compound; symmetry; case; functional; remark; result
Hg5Se2Te3; R3m; -; Stillinger-Weber (force field); -; V/N 31.4 A^3/atom
BaMg2AgSi; I4mm; +3% biaxial strain in the (001) plane, other dimensions held; PBEsol; doubtful: the average over energy may be far from the value at the Fermi level itself, and can even change the other way; density of electronic states g(E) within roughly 0.2 eV on either side of the Fermi level 0.451 states/eV per atom
AlO3Sb; R-3; -; r²SCAN+rVV10; -; elastic constant C15 -4.7 GPa
Cs3AlTe3; P21/c; -; HSE06; -; calculated smallest direct band-gap energy E_g,dir 3.15 eV
LaPtZn2Al; Imm2; -; r²SCAN; -; "modulus of rigidity 27.0 GPa; Young's modulus of elasticity 73.8 GPa; Poisson ratio 0.37; crystal density 8.32 g/cm³; bulk modulus (K) 93.0 GPa; A_U 1.2"
MgCu2-type Al2Lu; -; -; r²SCAN; -; formation energy per atom -0.55 eV per atom
OZn; -; S–Cu defect pair (S_O–Cu_Zn); HSE06; Cu_Zn–S_O can rearrange into a lower defect; "E_bind (Cu_Zn (q = +1) + S_O (q = 0) + h⁺ → (Cu_Zn–S_O) (q = +2), isolated defects minus complex) 0.93 eV; E_bind (Cu_Zn (q = +1) + S_O (q = 0) → (Cu_Zn–S_O) (q = +1), isolated defects minus complex) 0.54 eV; E_bind (Cu_Zn (q = 0) + S_O (q = 0) → (Cu_Zn–S_O) (q = 0), isolated defects minus complex) 0.23 eV"
CaIn7Pt2; I4/mmm; -; r²SCAN; -; "intensity reflection coefficient at 450 nm 68 %; intensity reflection coefficient at 550 nm 65 %; intensity reflection coefficient at 633 nm 65 %; intensity reflection coefficient at 650 nm 66 %"
SiTe2; P2_1/c; -; r²SCAN+rVV10 shifted to the HSE06 gap; -; "n(0) 2.96; electronic dielectric constant 8.77; real refractive index (589 nm) 3.58; optical birefringence (λ → ∞) 0.120; birefringence at a wavelength of 589 nm 0.123; direct absorption onset at α = 1 μm⁻¹ 1.85 eV"
CuP2Se; Pbca; N substituting for Se (N_Se); r²SCAN+rVV10 with HSE06 band edges; -; "no. of unpaired electrons for defect charge 0 1; no. of unpaired electrons for defect charge -1 0.00"
cubic LaSb(100) on orthorhombic GeF2(011); -; -; r²SCAN+rVV10; this method failed a lab check: work of separation; W_sep 0.74 J/m2
NO39Pb8TcTi15; Pm; -; r²SCANh; -; "calculated band gap in the presence of spin-orbit coupling 2.07 eV; crystal density 6.12 g/cm³; energy relative to competing phases 44 meV per atom"
Ga2LaLu2; I4/mmm; -; PBEsol; -; "density of electronic states g(E) within roughly 0.2 eV on either side of the Fermi level 0.685 states/eV per atom; Hill-averaged shear modulus G_H 34.16 GPa; Hill Young's modulus E_H 86.63 GPa; C11 86.27 GPa; C12 52.48 GPa; C13 39.72 GPa"
Pt(110)/monolayer α-In2Se3 (tetrahedral In down) contact; -; -; r²SCAN+rVV10; the sheet didn't stay whole; "work per unit area to rigidly separate the interface 1.90 J/m2; interface distance d 2.12 Å; work function Φ of the contact 5.31 eV"
KNaO2Zn; C2/c; at T = 300 K; r²SCAN; -; "phonon frequency below which 50% of the heat is carried 77 cm^-1; phonon frequency below which 90% of the heat is carried 275 cm^-1"
F11Li4OV3; P1; -; r²SCAN+U; -; "maximum on-site magnetic moment 1.58 μB; magnetization 0.00 T; FM stabilisation energy against the most favourable competing order -2 meV per magnetic atom"
Ga3GeNi4; R3; -; r²SCAN+SOC; -; density of electronic states g(E) within roughly 0.4 eV on either side of the Fermi level 0.276 states/eV per atom
P4/nmm LiOH(001) on P213 RuGe(100); -; -; r²SCAN+rVV10 with HSE06 band edges; -; "VBM of LiOH relative to RuGe -3.64 eV; CBM of LiOH relative to RuGe 1.99 eV"
MgBe3Te4; I-42m; carriers: holes; PBEsol, with HSE06's band energies; -; "hole mobility μ_h along the most favorable axis, calculated with full matrix elements 220 cm² V⁻¹ s⁻¹; basal-plane hole mobility (tetragonal, trigonal or hexagonal crystal) 220 cm² V⁻¹ s⁻¹; hole mobility parallel to the c axis of a uniaxial crystal 200 cm² V⁻¹ s⁻¹; weighted hole mobility μ(m*_DOS/m_e)^(3/2) 78 cm² V⁻¹ s⁻¹; hole transport lifetime τ_tr 66 fs; thermopower magnitude at a hole density of 10¹⁸ cm⁻³ from the same model 380 μV/K"
Br8CaLi2Np; P-1; -; r²SCAN+U; -; "distance to the convex hull 35 meV per atom; crystal density 3.98 g/cm³"
Ga3InO6; Cm; mobile electrons; r²SCAN + SOC; -; "S at carrier concentration 1e+18 cm⁻³ and T = 600 K -407 μV/K; S at carrier concentration 1e+19 cm⁻³ and T = 600 K -217 μV/K; S at carrier concentration 1e+20 cm⁻³ and T = 600 K -72 μV/K"
Al15As4P12Si; Imm2; -; LAK; -; "calculated largest gap near E_F 1.959 eV; calculated HOMO-LUMO gap 0.000 eV"
Co2NbSb2Sc; Pmn2_1; (100)-oriented surface, 10.5 Å thick film; PBEsol; -; surface formation energy 1.93 J/m2
Ba2FeGe2O7; P-421m; -; r²SCAN+U; -; V/N 16.6 A^3/atom
MgNi2Sc2; P4/mbm; -; r²SCAN; -; "energy width ΔE of the hyperbolic window 0.00 eV; average interband ε₂ between 800 and 2500 nm 42"
Zr2CoNi; P-1; -; r²SCAN; -; "intensity reflection coefficient at 450 nm 53 %; intensity reflection coefficient at 550 nm 57 %; intensity reflection coefficient at 633 nm 58 %; intensity reflection coefficient at 650 nm 59 %"
Ce2O9Th3; I-4m2; -; HSE06; -; maximum absolute local magnetic moment on Ce (atomic-sphere integration) 0.91 μB
Bi4La2O9; C2; -; r²SCAN; -; "elastic constant C11 121 GPa; elastic constant C12 49.6 GPa; elastic constant C13 58.6 GPa; elastic constant C22 118 GPa; elastic constant C23 69.7 GPa; elastic constant C33 140 GPa"
Cl8Fe2HgRb; C2/m; -; r²SCAN+U+rVV10; -; "average QTAIM charge of Rb 0.89 e; average QTAIM charge of Hg 0.67 e; average QTAIM charge of Fe 1.59 e; average QTAIM charge of Cl -0.59 e"
CaCuZn; Pmma; -; r²SCAN; -; "average QTAIM charge of Ca 1.38 e; average QTAIM charge of Cu -0.79 e; average QTAIM charge of Zn -0.60 e"
Ge2Os; C2/m; start: r²SCAN; G0W0@r²SCAN; -; "G0W0 electron lifetime at 2 eV 16.4 fs; G0W0 electron inelastic mean free path at 2 eV 8.0 nm; G0W0 quasiparticle lifetime of holes 2 eV below the Fermi level 19.7 fs; hole IMFP at 2 eV (G0W0) 6.4 nm; G0W0 electron inelastic mean free path at 5 eV 2.5 nm"
Fe2LuO4; Pm; -; r²SCAN+U; -; electron effective mass m* 4.80 m0